DFT results

compound, symmetry, theory, result
ZrCuZn, P-6m2, r2SCAN, average Bader volume per Zr atom 15.0 Å³; average Bader volume per Cu atom 16.3 Å³; average Bader volume per Zn atom 16.3 Å³
Cs3RbMn2Cl9, "P-3m1, trigonal", r²SCAN+U+rVV10, average Bader volume per Cs atom 38.2 Å³; average Bader volume per Rb atom 26.2 Å³; average Bader volume per Mn atom 10.4 Å³; average Bader volume per Cl atom 31.4 Å³
RuIr3, "Pm-3m, cubic", r2SCAN, average Bader volume per Ru atom 12.5 Å³; average Bader volume per Ir atom 14.5 Å³
Ni3ZnB, P63/mmc, r2SCAN, average Bader volume per Ni atom 11.2 Å³; average Bader volume per Zn atom 11.6 Å³; average Bader volume per B atom 6.3 Å³
Nb2Cu3Zn, "P63/mmc, hexagonal", r2SCAN, average Bader volume per Nb atom 15.8 Å³; average Bader volume per Cu atom 13.0 Å³; average Bader volume per Zn atom 12.9 Å³
P3-NaVS2, -, r2SCAN, average Bader volume per Na atom 9.3 Å³; average Bader volume per V atom 9.8 Å³; average Bader volume per S atom 26.9 Å³
Sc4PS2, "Cmcm, orthorhombic", r2SCAN, average Bader volume per Sc atom 12.7 Å³; average Bader volume per P atom 30.5 Å³; average Bader volume per S atom 24.8 Å³
Sc8MnZn2, "C2/m, monoclinic", r2SCAN, average Bader volume per Sc atom 15.4 Å³; average Bader volume per Mn atom 41.9 Å³; average Bader volume per Zn atom 35.2 Å³